Within r²SCAN, the (010) face of GaAl$_{2}$P$_{2}$Sb [Cm, no. 8] (slab thickness = 8.0 Å) is found to have a calculated smallest direct gap of 1.657 eV.